First-principles data

| compound | symmetry | theory | result |
|---|---|---|---|
| orthorhombic BaCd$_{2}$ | #74 | DFT-r2SCAN | E$_{hull}$ 0.0 meV/atom; cohesive energy per atom 1.77 eV per atom; electronic density of states at the Fermi level N(E$_{F}$) 0.58 per eV per atom; unenhanced Sommerfeld coefficient γ 4.11 mJ/(mol K²); calculated density 6.29 g cm⁻³ |
| orthorhombic SrCaMgAsSb | #36 | PET-OMAD-S (machine-learned potential) | lowest zone-center optical phonon frequency (negative if imaginary) 58.22 cm-1; average linear thermal expansion coefficient at room temperature 16.86 ×10⁻⁶ K⁻¹; macroscopic Grüneisen parameter at room temperature 1.340; constant-pressure heat capacity (Cp) at room temperature 121.45 J/(mol K); standard entropy at 298.15 K 187.05 J/(mol K) |
| orthorhombic Hf$_{3}$Co$_{2}$Si$_{3}$ | #63 | DFT-r2SCAN | E$_{hull}$ 11 meV/atom; cohesive energy per atom 6.13 eV per atom; electronic density of states at the Fermi level N(E$_{F}$) 0.50 per eV per atom; unenhanced Sommerfeld coefficient γ 9.52 mJ/(mol K²); calculated density 10.2 g cm⁻³; formation energy E$_{f}$ calculated with spin–orbit coupling (SOC) -0.818 eV per atom |
| monoclinic BaNi$_{2}$In$_{2}$ | #12 | DFT-r2SCAN | E$_{hull}$ 107 meV/atom; cohesive energy per atom 3.51 eV per atom; electronic density of states at the Fermi level N(E$_{F}$) 0.61 per eV per atom; unenhanced Sommerfeld coefficient γ 7.15 mJ/(mol K²); calculated density 7.07 g cm⁻³ |
| monoclinic Co(SO$_{4}$)$_{2}$ | #12 | r²SCAN+U+rVV10 | C$_{V}$ at 50 K 29 J/(mol K); C$_{V}$ at 100 K 67 J/(mol K); C$_{V}$ at 200 K 129 J/(mol K); C$_{V}$ at 298 K 172 J/(mol K); C$_{V}$ at 600 K 234 J/(mol K); C$_{V}$ at 1000 K 257 J/(mol K) |
| hexagonal CrV$_{3}$C$_{2}$N$_{2}$ | #187 | PBEsol+DMFT | electronic specific-heat coefficient γ 21.568 mJ/(mol K²) |
| tetragonal SrRhGeSi$_{2}$ | #107 | PBEsol+DMFT | electronic specific-heat coefficient γ 4.765 mJ/(mol K²) |
| monoclinic LiBa$_{2}$Fe$_{2}$N$_{3}$ | #15 | DFT-r2SCAN | C$_{V}$ at 50 K 42.4 J/(mol K); C$_{V}$ at 100 K 87.2 J/(mol K); C$_{V}$ at 200 K 139.2 J/(mol K); C$_{V}$ at 298 K 164.8 J/(mol K); C$_{V}$ at 600 K 188.8 J/(mol K); C$_{V}$ at 1000 K 196.0 J/(mol K) |
| cubic AgGa$_{7}$ | #225 | DFT-r2SCAN | E$_{hull}$ 127 meV/atom; cohesive energy per atom 2.72 eV per atom; electronic density of states at the Fermi level N(E$_{F}$) 0.28 per eV per atom; unenhanced Sommerfeld coefficient γ 5.28 mJ/(mol K²); calculated density 7.04 g cm⁻³ |
| orthorhombic CaLaZn$_{4}$ | #44 | DFT-r2SCAN | E$_{hull}$ 0.0 meV/atom; cohesive energy per atom 2.34 eV per atom; electronic density of states at the Fermi level N(E$_{F}$) 0.76 per eV per atom; unenhanced Sommerfeld coefficient γ 10.68 mJ/(mol K²); calculated density 5.65 g cm⁻³ |
| WCo5 | P-62m | PBEsol+DMFT | electronic specific-heat coefficient γ 39.012 mJ/(mol K²) |
| Ba2InReO6 | Fm-3m | DFT-r2SCAN | E$_{hull}$ 8 meV/atom; cohesive energy per atom 5.49 eV per atom; electronic density of states at the Fermi level N(E$_{F}$) 0.45 per eV per atom; unenhanced Sommerfeld coefficient γ 10.5 mJ/(mol K²); calculated density 7.96 g cm⁻³; formation energy E$_{f}$ calculated with spin–orbit coupling (SOC) -2.383 eV per atom |